Calculated properties

r²SCAN run on K2Nd2IrO7 (potassium neodymium iridium oxide) [No. 167] (remark: 4f levels left out) finished: calculated smallest valence-to-conduction band separation at the same k-point = 1.03 eV, calculated electronic band gap E_g with SOC included = 0.90 eV
HSE06 with spin–orbit coupling run on Ba3Sc2MoO9 (barium scandium molybdenum oxide) [No. 164], conduction electrons finished: max. power factor/τ (T = 300 K) = 29 ×10¹⁰ W/(m K² s), max. power factor/τ (T = 600 K) = 45 ×10¹⁰ W/(m K² s), max. power factor/τ (T = 900 K) = 50 ×10¹⁰ W/(m K² s)
r²SCAN run on CaCuAuSi2 (calcium copper gold silicide) [No. 119] finished: Im ε_inter at ħω = 3 eV = 14, Im ε_inter at ħω = 5 eV = 6.2
r²SCAN run on Fe-Ni-Al compound FeNiAl2 [No. 225] finished: maximum integrated spin magnetization within an atomic sphere = 1.50 Bohr magnetons
HSE run on HgAsS2 [No. 5] finished: calculated smallest valence-to-conduction band separation at the same k-point = 2.46 eV, calculated electronic band gap E_g with SOC included = 1.83 eV, calculated lowest direct energy gap with spin–orbit effects = 2.44 eV
r2SCAN shifted to the HSE06 gap run on wülfingite (Zn(OH)2) finished: direct optical absorption onset E_onset at 1 μm⁻¹ = 5.03 eV, calculated absorption edge offset above E_g = 0.04 eV, direct optical absorption onset E_onset at 10 μm⁻¹ = 5.70 eV, direct absorption coefficient at 589 nm = 0.00 per μm, theoretical maximum power conversion efficiency of a 0.5 μm thick solar cell from direct absorption = 0.0 %
r2SCAN+rVV10 run on Ba3Ge2P4 [No. 15] finished: stiffness coefficient c44 = 17.5 GPa, stiffness coefficient c55 = 19.6 GPa, stiffness coefficient c66 = 42.3 GPa, stiffness coefficient c15 = 2.4 GPa, stiffness coefficient c25 = -2.0 GPa, stiffness coefficient c35 = 6.4 GPa
PBEsol with spin–orbit coupling run on HfPdAs (hafnium palladium arsenide) [No. 189] finished: intrinsic resistivity at 300 K = 97.0 μΩ-cm
r²SCAN run on Y-Mg-Al compound Y5Mg4Al [No. 123] finished: density of states at the Fermi energy = 0.69 per eV per atom
r²SCAN run on BaMoON2 [No. 20] finished: hydrostatic pressure coefficient of the energy gap = -23.5 meV/GPa, calculated dE_g/d ln V = 2.66 eV, calculated volume deformation potential of the minimum direct band gap = 2.66 eV, bulk modulus of elasticity = 113 GPa
MACE-MPA-0 (machine-learned potential) run on Fe-Co-Ga compound FeCo6Ga3 [No. 11] finished: bulk modulus B_0 = 182 GPa
r²SCAN run on Y-Au-Sn compound YAu2Sn [No. 225] finished: DOS at E_F with SOC = 0.33 per eV per atom